First-principles data

* Ca2BiNbO6 (#12), -1% uniaxial strain along [010]: PBEsol effective mass of electrons 0.47 m_e
* Ag2MgGeTe4 (#82): r2SCAN+rVV10 D_calc 5.44 g/cc, formation energy with respect to competing phases 26 meV per atom, cohesive energy E_c 3.07 eV/atom
* La2Pd3ZnAs4 (#115): r2SCAN R(450 nm) 48 %, R(550 nm) 47 %, R(633 nm) 44 %, R(650 nm) 44 %
* TiVCu4Zn2 (P4/mmm): r2SCAN number of 3d electrons per titanium atom in filled states 3.2, normalized first moment of the occupied Ti 3d projected density of states about E_F -2.02 eV, number of 3d electrons per vanadium atom in filled states 4.2, normalized first moment of the occupied V 3d projected density of states about E_F -1.78 eV, number of 3d electrons per copper atom in filled states 9.7, normalized first moment of the occupied Cu 3d projected density of states about E_F -3.53 eV
* NbIr3 on c-BN(001): r2SCAN with HSE06 band edges (remark: this method failed its lab check) n-SBH 3.65 eV, p-SBH 2.13 eV
* GeTeSe (Immm), holes: r2SCAN + SOC (remark: The undoped crystal's own electrons and holes change the coefficient by 10 μV/K or more up to 10²¹ per cm³ at 300 K, up to 10²¹ at 600 K and up to 10²¹ at 900 K, and the second set's often at heavier doping and lower temperature too. Those values hang on the overlap, and on giving electrons and holes the same relaxation time. r2SCAN can close a real gap) Seebeck coefficient at 900 K and a carrier concentration of 1e+18 cm⁻³ 4 uV/K, Seebeck coefficient at 900 K and a carrier concentration of 1e+19 cm⁻³ 4 uV/K, Seebeck coefficient at 900 K and a carrier concentration of 1e+20 cm⁻³ 7 uV/K, Seebeck coefficient at 900 K and a carrier concentration of 1e+21 cm⁻³ 30 uV/K
* Sc3ZrAl2 (#123): r2SCAN average Bader charge of Sc 1.23 e, average Bader charge of Zr -0.84 e, average Bader charge of Al -1.42 e
* K3PO4·7H2O (#4): r2SCAN ΔE_hull 0.0 meV per atom, cohesive energy E_c 3.85 eV/atom, D_calc 1.93 g/cc
* Zn2Al (#139): HSE06 calculated energy band gap 0.00 eV
* LiGaAs2O7 (#5): r2SCAN maximum phonon frequency 1013 1/cm, frequency of the highest longitudinal optical (LO) mode at the Γ point 1013 1/cm, mean phonon frequency 413 1/cm, Debye temperature Θ_D based on the mean phonon frequency ⟨ω⟩ 793 K, width of the widest forbidden frequency range between phonon bands 179 1/cm, zero-point vibrational energy (ZPVE) 76.9 meV per atom
* NpOs2 (Fd-3m), (100) surface, ending in half a plane of Np over 2 Os: r2SCAN vacuum work function 3.65 eV
* Mg8RhAu3 (#12): PBEsol formation energy -0.41 eV/atom
* Ba2GdNbO6 (#87): r2SCAN ΔE_hull 0.0 meV per atom, cohesive energy E_c 6.50 eV/atom, D_calc 6.71 g/cc
* Cu2RhO2(SeO4) (#15): r2SCAN+U calculated energy band gap 0.00 eV
* AgKH2 (#160): vdW-DF3-opt2 (remark: without LO-TO splitting) maximum zone-center phonon frequency (no LO-TO splitting) 1006 1/cm
* CaLa2SbN (#123): r2SCAN+rVV10 R(450 nm) 28 %, R(550 nm) 13 %, R(633 nm) 21 %, R(650 nm) 29 %
* Mg4Cu3 (#139): r2SCAN Drude plasma energy ħΩ_p 7.30 eV, rms band velocity at the Fermi level 11.1 ×10⁵ m/s, product of electrical resistivity ρ and carrier mean free path λ 10.6 ×10⁻¹⁶ Ω m², smallest principal plasma frequency 7.13 eV, largest principal value of ω_p 7.39 eV, product of resistivity and electron mean free path along the most favourable axis 10.0 ×10⁻¹⁶ Ω m²
* HfTa3Pt4Si4 (#6): PET-OMAD-S (machine-learned potential) speed of sound (shear waves, polycrystal) 2.283 km s⁻¹, Debye characteristic temperature from elastic data 308.7 K
* Mg3Cd (Fm-3m), on the lattice of Mg3Nd: PBEsol (remark: without LO-TO splitting) maximum zone-center phonon frequency (no LO-TO splitting) 179 1/cm
* HfZrMo4O16 (C2), +0.5% biaxial strain in the (001) plane: PBEsol (remark: doubtful) harmonic mean of the directional hole effective masses 2.085 m_e
* Cs3PtP2 (#15): r2SCAN+rVV10 ħω_p (intraband, unscreened) 1.56 eV, lowest of the three principal unscreened plasma energies 0.35 eV, position of the lowest plasmon resonance 1.03 eV, width of the transparency window above the plasmon 0.00 eV, α_s (opaque sample) 73 %, daylight transmittance of a 10 nm film 60 %
* P42/mnm MoO2(101) on Im-3m V(110): r2SCAN+rVV10 ideal work of separation (W_sep) 4.79 J/m^2, minimum atom–atom distance between film and substrate 1.96 Å
* HfTi3Zn4 (#139): PBEsol K_0 121 GPa
* Cr3Si-type Mo3Sn: r2SCAN D_calc 10.20 g/cc, formation energy with respect to competing phases 55 meV per atom, cohesive energy E_c 4.96 eV/atom, electronic DOS g(E_F) 0.56 per eV per atom